DFT results

HSE06 predicts that a randomly substituted solid solution of Cu2ZnGeS2Se2 (space group I-42m) has a computed band-gap bowing of 0.11 eV.

HSE06 predicts that a randomly substituted solid solution of Mg(TaxBi1−x)2O6 (x = 0.25) (space group P42/mnm) has a computed band-gap bowing of 1.19 eV.